r2SCAN meta-GGA predicts that Ga2OSrZr2 in #59 has a K0 of 107 GPa.

r²SCAN+rVV10 predicts that F4S in #43 has a K0 of 8 GPa.